Simulation summary

Ni2FeNbO6 (space group R3) was studied in r2SCAN+U, where its energy offset ΔE to the next same-spin valence band equals 0.00 eV.